With DFT-r2SCAN, we obtain for Nb<sub>3</sub>Zr (space group Fm-3m) a volume of 19.0 Å³/atom. Calculations on BiIn2CrS6 (space group P21/m) with r2SCAN+rVV10 yield a shear modulus of 19.2 GPa, an elastic modulus (E) of 47.6 GPa, a Poisson's ratio of 0.24, a mass per unit volume of 4.85 g/cc, a hydrostatic bulk modulus of 28.7 GPa and a universal anisotropy of 0.66. With DFT-r2SCAN, we obtain for P<sub>2</sub>PdTi<sub>2</sub> (space group P6<sub>3</sub>/mmc) a bulk modulus K of 153 GPa. With evGW@r2SCAN, we obtain for AlSb (space group P42/mnm) a calculated energy band gap of 1.57 eV. When AlSb (sphalerite, F-43m) is measured, the band gap is 1.6 eV (298 K). With DFT-r2SCAN, we obtain for CsF<sub>6</sub>MgRh (space group Imma) an absolute value of eQV_zz/h at the magnesium nucleus of 7.22 MHz, a maximum magnesium nuclear quadrupole resonance (NQR) frequency of 2.16 MHz, an electric field gradient V<sub>zz</sub> at Rh of 6.23 ×10²¹ V/m² and an electric field gradient asymmetry η at the rhodium nucleus of 0.02. Calculations on an oxygen vacancy in Ba<sub>3</sub>MoO<sub>6</sub> (space group C2/m) (4i, frac. coords. 0.3 0 0.2, growth conditions minimizing the defect's E<sub>form</sub>) with r2SCAN with HSE06 band edges (remark: further charges may be stable; The perfect crystal gains by a distortion that a defect or a carrier set off in another calculation, so it is probably unstable at 0 K, and these numbers are for the undistorted form) yield a formation energy (charge +2, Fermi level at VBM) of -5.33 eV and a formation energy (charge +1, Fermi level at VBM) of -2.24 eV. With DFT-PBEsol, we obtain for AgZnScSe3 (space group Cm) a formation enthalpy of -0.81 eV/atom. Calculations on lutetium tritelluride (space group Cmcm) with r2SCAN+rVV10 yield a wavelength at the reflectance minimum of 450 nm and a reflectance at the local minimum of the reflection spectrum of 26 %. Calculations on Ag<sub>2</sub>PdPt<sub>3</sub>S<sub>8</sub> (space group P2/m) (600 K) with DFT-r2SCAN yield a lattice thermal conductivity along the a axis within a single 100 nm grain of 1.3 W/(m·K), a lattice thermal conductivity κ<sub>L</sub> of an individual 100 nm crystallite along the b axis of 1.7 W/(m·K) and a lattice thermal conductivity κ<sub>L</sub> of an individual 100 nm crystallite along the c axis of 1.5 W/(m·K). Calculations on BiOCl on ZrNI with r2SCAN+rVV10 with HSE06 band edges yield a conduction band offset E<sub>c</sub>(BiOCl) − E<sub>c</sub>(ZrNI) of -0.497 eV. With DFT-r2SCAN, we obtain for Ag<sub>2</sub>CaS<sub>2</sub> (space group I4<sub>1</sub>/amd) a volume of 21.6 Å³/atom. With r2SCAN+rVV10, we obtain for As<sub>4</sub>Cd<sub>2</sub>GeSn (space group I-4) (600 K) a third-order anharmonic force in classically sampled thermal configurations as a percent of the harmonic force of 26, a 100 × τ<sub>4ph</sub>⁻¹/τ<sub>total</sub>⁻¹ for heat-carrying modes of 28 and an off-diagonal contribution to lattice thermal conductivity in percent of 4. With r2SCAN+rVV10, we obtain for La5CoSb2 (space group Pbam) a mean La Bader volume of 26.9 Å3, a mean Co Bader volume of 27.7 Å3 and a mean Sb Bader volume of 41.0 Å3. With r2SCAN+rVV10, we obtain for molybdite (molybdic oxide) (300 K) a median heat-carrier speed in the least thermally conductive direction of 2.0 km/s and a median relaxation time of heat-carrying phonons along the lowest-κ direction of 25 ps. With MACE-MPA-0 (machine-learned potential), we obtain for CdPbGeO4 (space group Pmc21) (+1.6% biaxial strain in the (100) plane) (remark: without LO-TO splitting) a top zone-centre optical mode of 489 cm-1. With DFT-r2SCAN, we obtain for a neutral lanthanum vacancy in B<sub>2</sub>La<sub>3</sub>N<sub>4</sub> (space group Immm) (Wyckoff 2a, (x, y, z) = (0, 0, 0), La-rich chemical potentials) a formation energy E<sub>f</sub> of 4.17 eV. Calculations on Pca21 ZrO2(110) on Fm-3m Pd(111) with r2SCAN+rVV10 (remark: this method missed its lab check) yield an out-of-plane high-frequency dielectric constant of the film of 5.12. With SOGGA11-X, we obtain for orthorhombic cesium lead tribromide (-1.6% uniaxial deformation along [010]) a lowest photon energy hν with α ≥ 10 μm⁻¹ of 6.128 eV, a reflectance at 589 nm of 9.144 %, a n(589 nm) of 1.867, an optical extinction coefficient at a wavelength of 589 nm of 0.000, a n(193 nm) of 2.903 and an optical extinction coefficient at a wavelength of 193 nm of 0.544. Calculations on MgTi (space group P4/nmm) with r2SCAN+rVV10 yield a formation enthalpy of 0.03 eV/atom. Calculations on GePd<sub>6</sub>Sn<sub>2</sub> (space group P-62m) with DFT-r2SCAN yield a volume of 16.4 Å³/atom. Calculations on ZnAl2SiO6 (space group C2/c) (at 600 K) with DFT-r2SCAN yield a median heat-carrier speed in the least thermally conductive direction of 2.0 km/s and a median relaxation time of heat-carrying phonons along the lowest-κ direction of 4.9 ps. Calculations on GeLaNb (space group P4/nmm) with DFT-r2SCAN yield a bulk modulus K of 73 GPa. Calculations on the (22-43) surface plane of molybdenum digermanide (space group P6<sub>2</sub>22) with DFT-r2SCAN yield a surface energy per unit area of 1.37 J/m^2. With DFT-r2SCAN, we obtain for Ni<sub>3</sub>ZnZr<sub>3</sub> (space group Cmcm) an unscreened Drude plasma energy of 3.21 eV, a minimum Drude plasma frequency over polarization directions of 2.36 eV, a lowest volume plasmon energy E<sub>p</sub> of 15.41 eV, a plasmonic FOM (−Re ε/Im ε) at 633 nm of 0.20, a solar absorptivity of the opaque material of 38 % and a daylight transmittance of a 10 nm film of 23 %.